With r2SCAN with HSE06's shift, we obtain for (Al2O3)0.5(Ta2O5)0.5 glass (remark: a learned potential made the glass) a theoretical Eg (Tauc) of 4.929 eV and a n(633 nm) of 1.904.
With r2SCAN+SOC, we obtain for HfZr2AlC (Cmc21) (remark: doubtful: it includes the strain energy of another functional's geometry) a formation enthalpy of -0.71 eV per atom.
Calculations on Fr2Hg2F7 (C2/m) with DFT-r2SCAN yield a DOS at the Fermi level of 0.29 per eV per atom.
With DFT-HSE06, we obtain for Th2Te3O11 (P21/c) a theoretical minimum direct band gap of 4.26 eV, a theoretical Eg (with SOC) of 4.23 eV and a theoretical direct band gap with SOC of 4.26 eV.